Computed values

## Ce2CaCs2Se6 (C2/m)
r²SCAN+rVV10 results
Ce–Se nearest-neighbor distance: 2.86 Å
Ca–Se nearest-neighbor distance: 2.97 Å
Cs–Se nearest-neighbor distance: 3.61 Å

## CoSc4As (Pnma)
r²SCAN results
Sc–Co nearest-neighbor distance: 2.56 Å
Sc–As nearest-neighbor distance: 2.78 Å

## Co3Pt (Pmmm)
r²SCAN results
smallest cobalt–cobalt separation d_min: 2.36 Å
Co–Pt nearest-neighbor distance: 2.63 Å

## NiTmP (P6_3/mmc)
r²SCAN results
Ni–P nearest-neighbor distance: 2.22 Å
Tm–Ni nearest-neighbor distance: 2.87 Å
Tm–P nearest-neighbor distance: 2.89 Å

## InScY2 (P2_1/m)
r²SCAN results
Sc–In nearest-neighbor distance: 2.98 Å
Y–In nearest-neighbor distance: 3.15 Å

## Mg7Sn2Bi2 (Cmmm)
r²SCAN results
Mg–Sn nearest-neighbor distance: 2.71 Å
Mg–Bi nearest-neighbor distance: 3.01 Å

## La5AsTe4 (I4/mmm)
r²SCAN+rVV10 results
La–As nearest-neighbor distance: 2.98 Å
La–Te nearest-neighbor distance: 3.21 Å

## RuCa2P4 (P2_1/c)
r²SCAN results
smallest phosphorus–phosphorus separation d_min: 2.21 Å
Ru–P nearest-neighbor distance: 2.34 Å
Ca–P nearest-neighbor distance: 2.92 Å

## VRh2Pt3 (Fddd)
r²SCAN results
smallest platinum–platinum separation d_min: 2.71 Å
V–Pt nearest-neighbor distance: 2.71 Å
Rh–Pt nearest-neighbor distance: 2.72 Å

## Ba3TiTa2O9 (P-1)
r²SCAN+U results
Ta–O nearest-neighbor distance: 1.94 Å
Ti–O nearest-neighbor distance: 2.12 Å
Ba–O nearest-neighbor distance: 2.88 Å

## In2Mg4Ba (R-3m)
r²SCAN results
Mg–In nearest-neighbor distance: 2.91 Å
Ba–In nearest-neighbor distance: 3.69 Å

## Y2ErCs3S6 (C2/m)
r²SCAN+rVV10 results
Er–S nearest-neighbor distance: 2.74 Å
Y–S nearest-neighbor distance: 2.76 Å
Cs–S nearest-neighbor distance: 3.45 Å

## C12H16Cl2O2 (P2_1/c)
r²SCAN+rVV10 results
C–H nearest-neighbor distance: 1.08 Å
C–O nearest-neighbor distance: 1.36 Å
C–Cl nearest-neighbor distance: 1.82 Å

## Pb2ZrTiO6 (PZT 50/50) (P4mm)
r²SCAN results
Ti–O nearest-neighbor distance: 1.76 Å
Zr–O nearest-neighbor distance: 1.96 Å
Pb–O nearest-neighbor distance: 2.49 Å

## Pd3Rh3Ta2 (Pmmm)
r²SCAN results
Ta–Rh nearest-neighbor distance: 2.70 Å
Rh–Pd nearest-neighbor distance: 2.73 Å
smallest palladium–palladium separation d_min: 2.74 Å

## GaMnF5 (C2/c)
r²SCAN+U results
Ga–F nearest-neighbor distance: 1.85 Å
Mn–F nearest-neighbor distance: 2.03 Å